{"compound": "Im-3m Mo(110) on Pbcn AlTaO4(010)", "method": "r2SCAN+rVV10", "minimum interfacial distance [angstrom]": 2.34, "interface dipole [eV]": 1.47}